Simulation summary

1. lithium metaantimonate (LiSbO<sub>3</sub>) [R3c]: G0W0 with spin-orbit coupling computed electronic band gap 4.44 eV
2. LiPd [P-6m2]: r²SCAN density of electronic states g(E) within roughly 0.2 eV on either side of the Fermi level 0.287 states/eV per atom, mean Fermi velocity ⟨v<sub>F</sub>⟩ 8.026 10⁵ m/s
3. LiZnVO₄ (lithium zinc vanadate) [Imma, No. 74]: HSE computed minimum direct band gap 4.31 eV
4. Bi2TeCl [R-3m]: HSE computed electronic band gap 0.07 eV